DFT results

compound, symmetry, theory, result
Cu2TeSe2, C2/m, r2SCAN+rVV10, theoretical density 6.81 g/cc; decomposition energy ΔE_d (compound minus competing phases) 178 meV atom⁻¹; cohesive energy E_c 3.21 eV/atom; density of states at the Fermi energy 0.32 per eV per atom
Sc2PdAl8, "P4/mmm, #123", DFT (LDA), theoretical density 3.77 g/cc; decomposition energy ΔE_d (compound minus competing phases) 15 meV atom⁻¹; density of states at the Fermi energy 0.31 per eV per atom